Calculated properties

DFT (PBEsol) predicts that tetragonal La4GeSe3 (I4/mmm) has a M_tot of 0.00 μB per formula unit.
r2SCANh predicts that rhombohedral Al6Mg19O28 (R-3m) has a magnetic moment of 0.00 μB per formula unit.
r2SCAN meta-GGA gives tetragonal PaCl4 (I41/amd) a magnetic moment per formula unit of 0.00 μB.
r2SCAN meta-GGA gives tetragonal Nd2O2Te (I4/mmm) (remark: 4f moments left out) a net moment of 0.00 μB/formula unit.
r2SCAN meta-GGA predicts that tetragonal AgPdFe2 (P4/mmm) (remark: the magnetic order is undecided) has a magnetic moment of 5.98 μB per formula unit.
r2SCAN meta-GGA gives monoclinic Re3Tl2Se6 (C2/c) a total magnetic moment of 0.00 μB/formula unit.
r2SCAN meta-GGA gives monoclinic Cr2CuAgSe4 (Cm) (remark: another spin order may be lower) a total spin moment of 6.0 μB/formula unit.
r2SCAN meta-GGA gives cubic Be2OsTi (Fm-3m) a net moment per formula unit of 0.00 μB.
r2SCAN meta-GGA predicts that WCoP (Pnma) has a magnetic moment of 0.00 μB/formula unit.
HSE06 hybrid DFT predicts that tetragonal CrNaRb2F5 (P4/mmm) has a total spin moment per formula unit of 0.00 μB.
r2SCAN meta-GGA predicts that rhombohedral Hf6Na7F31 (R-3) has a total spin moment per formula unit of 0.00 μB.
r2SCAN meta-GGA predicts that tetragonal Ru2Mn4Ti3Ge3 (I4/mmm) has a total magnetic moment per formula unit of 0.00 μB.